{"compound": "1T-PdTe2", "method": "phonons alone in r2SCAN, at 300 K", "electron mean free path λ at 300 K (r2SCAN) [nm]": 6.9}